Q: What does r2SCAN+rVV10 shifted to the HSE06 gap give for rhombohedral CaMgTe2 (R-3m, no. 166)?
A: The refractive index at long wavelengths is 2.61, the electronic permittivity is 6.83, the refractive index at 589 nm is 2.83, the birefringence at long wavelengths is 0.015, the birefringence at 589 nm is 0.025 and the onset of direct absorption at 1 per μm is 3.31 eV.

Q: What does PBEsol+D3(BJ) give for tetragonal GeSiC2 (P-4m2, no. 115) ((001) in-plane biaxial strain of -1.2%)?
A: The calculated smallest direct gap is 1.808 eV.

Task: estimate the DD-RSH-CAM result for a vacant tellurium site in alpha-arsenic tritelluride (C2/m, no. 12) (Wyckoff site 4i, x = 0.47, y = 0, z = 0.71) (remark: further charges may be stable).
Answer: transition level below conduction band (+2/0) 0.15 eV

Task: estimate the r²SCAN result for tetragonal TiV2Pd (P42/mmc, no. 131).
Answer: net magnetic moment 0.00 μB/atom

Task: estimate the HSE06 result for a chlorine atom occupying an oxygen lattice site in orthorhombic Sr3SiO (Pnma, no. 62).
Answer: transition level above valence band (+1/0) 0.70 eV and transition level below conduction band (+1/0) 0.00 eV

Q: What does HSE06 with spin–orbit coupling give for mobile holes (h⁺) in rhombohedral CoSc7Br12 (R-3, no. 148)?
A: The Seebeck coefficient at 900 K (doping 1e+18 per cm³) is 241 μV/K, the Seebeck coefficient at 900 K (doping 1e+19 per cm³) is 266 μV/K, the Seebeck coefficient at 900 K (doping 1e+20 per cm³) is 336 μV/K and the Seebeck coefficient at 900 K (doping 1e+21 per cm³) is 181 μV/K.

Task: estimate the HSE06 result for Cl on S's site in Li3BS3 (Pnma) (site 8d at 0.08 0.59 0.24).
Answer: transition level above valence band (+1/0) 3.08 eV, transition level below conduction band (+1/0) 1.05 eV, transition level above valence band (0/-1) 3.18 eV and transition level below conduction band (0/-1) 0.95 eV

Task: estimate the r2SCAN+rVV10 result for rhombohedral GeTe (11-20) deposited on BeSe (110).
Answer: work of separation 0.21 J/m², shortest distance across 3.52 Å and interface dipole 0.03 eV